Computed values

crystal	symmetry	case	functional	remark	result
Pb2SnHgSe4	P2/m	-	HSE06	doubtful: it includes the strain energy of another functional's geometry	heat of formation -0.41 eV/atom
Mn2MoAl	Fm-3m	-	r²SCAN	-	wavelength of the reflectance dip 620 nm; reflectivity at the dip 46 %
LaIrPdGe2	P4/nmm	-	r²SCAN	-	reflectivity for light of wavelength 450 nm 44 %; reflectivity for light of wavelength 550 nm 46 %; reflectivity for light of wavelength 633 nm 50 %; reflectivity for light of wavelength 650 nm 51 %
Sr2MgPt3As4	P-4m2	-	HSE06	-	theoretical E_g (with SOC) 0.00 eV
Zr2Ir3Cd2	R-3m	-	r²SCAN	-	a-axis length 4.588 Å; lattice constant c 21.74 Å; ρ 12.37 g/cm^3; average nearest-neighbor distance 2.736 Å; minimum first-shell distance around Ir 2.681 Å; longest Ir bond length in the first coordination shell 3.092 Å
Mn2(PO4)Cl	Pna21	-	r²SCAN+U	-	net magnetic moment μ 0.00 μB/atom
BaAu2SnS4	C2221	Au on Ba's site, in the growth that favours it most	r²SCAN+rVV10 with HSE06 band edges	-	formation energy (E_F = E_g/2) 1.42 eV
SrCrO(AsO4)	C2/c	-	HSE06	-	theoretical E_g 3.25 eV
Ca5Sn2As6	Pbam	As on Sn's site	HSE06	-	(0/+) level relative to the valence band maximum 0.39 eV; (0/+) level's depth below the conduction band minimum 0.41 eV; (−/0) level relative to the valence band maximum 0.59 eV; (−/0) level's depth below the conduction band minimum 0.21 eV
MnFe2F8	I-42m	-	r²SCAN+U	-	bulk modulus divided by modulus of rigidity 3.08; compressional wave velocity 6.06 km s⁻¹; transverse sound velocity 2.89 km s⁻¹; Debye velocity 3.25 km s⁻¹; Debye temperature T_D 430 K; minimum lattice thermal conductivity 1.3 W/(m K)
CaNi4Ga4	P4_2/nmc	-	r²SCAN	-	real part of the dielectric function at 633 nm -4.7; imaginary part of the dielectric function at 633 nm 14
CaRhCl6	R-3m	-	PBEsol	-	density of states within about 0.2 eV of the Fermi energy 1.532 states/eV per atom; C11 5.17 GPa; C12 2.81 GPa; C13 5.37 GPa; C33 53.03 GPa; C44 3.54 GPa
F-43m BN(100) on I4/m Ba2CaWO6(001)	-	-	r²SCAN+rVV10 with HSE06 band edges	-	VBO (BN relative to Ba2CaWO6) 1.90 eV; CBO (BN relative to Ba2CaWO6) 3.45 eV
LiVF6	C2/m	-1.2% uniaxial deformation along [001]	r²SCAN	-	theoretical E_g 3.42 eV
Fm-3m ThGe(100) on F-43m HfPdSn(110)	-	-	r²SCAN+rVV10 with HSE06 band edges	this method failed a lab check: a barrier's change between two metals on one substrate	n-type Schottky barrier 0.29 eV; p-type Schottky barrier 0.29 eV
K3Ta3O6(BO3)2	P-62m	-	r²SCAN	-	electronic dielectric permittivity ε_el (r2SCAN meta-GGA) 3.87
RbAuTe	Pmma	for T = 300 K	r²SCAN+rVV10	-	phonon frequency at 50% of cumulative κ_lat (grain size 100 nm) 31 cm^-1; phonon frequency at 90% of cumulative κ_lat (grain size 100 nm) 152 cm^-1
potassium fluoroselenite	P2_1/m	conduction-band electrons	HSE06+SOC	-	peak relaxation-time-normalized power factor at 300 K 20 ×10¹⁰ W/(m K² s); peak relaxation-time-normalized power factor at 600 K 53 ×10¹⁰ W/(m K² s); peak relaxation-time-normalized power factor at 900 K 75 ×10¹⁰ W/(m K² s)
Sc2WO6	P4_2/mnm	-	Boltzmann equation in r²SCAN	-	off-diagonal share of the lattice thermal conductivity at 300 K from r2SCAN Boltzmann transport 6.16 %; lattice thermal conductivity anisotropy ratio κ_max/κ_min at 300 K (BTE, r2SCAN) 1.09; smallest principal value of the lattice thermal conductivity tensor at 300 K from the Boltzmann transport equation with r²SCAN 9.58 W/(m K); mean fractional phonon linewidth at T = 300 K from r²SCAN Boltzmann transport calculations 2.29 %; orientation-averaged phonon thermal conductivity at 300 K from r²SCAN Boltzmann transport calculations 10.15 W/(m K)
HfTi7N8O4	Imm2	-	r²SCAN	doubtful	electron effective mass m* 0.33 m_e
Sc5SbTe4	Immm	-	r²SCAN+rVV10	-	ρλ along the worst axis 15.8 ×10⁻¹⁶ Ω m²
NaLiNb2O4	P-3m1	at 600 K	r²SCAN	-	cubic anharmonicity of the forces at classical thermal amplitudes as a percentage of the harmonic term 17; Γ_4ph as a percentage of Γ_total for heat-carrying phonons 18; coherences' conductivity κ_C as a percentage of total lattice thermal conductivity 4
magnesium pyrovanadate	C2/m	-	PBEsol	-	lowest zone-center optical phonon frequency (negative if imaginary) 74.97 cm^-1; orientationally averaged electronic relative permittivity ε_r,∞ 4.415; zero-frequency electronic refractive index (directional average) 2.101
SrPt3ZnB	P6/mmm	-	r²SCAN	-	spectral width of the hyperbolic regime 0.00 eV; mean imaginary dielectric constant ε₂ due to interband transitions at wavelengths of 800 to 2500 nm 31